First-principles data

With DFT (r2SCAN), we obtain for SnRh2Mg in Fm-3m an energy of decomposition with loss of solid magnesium of 1.55 eV per Mg atom and a first-step mass loss due to Mg release of 7.0 %.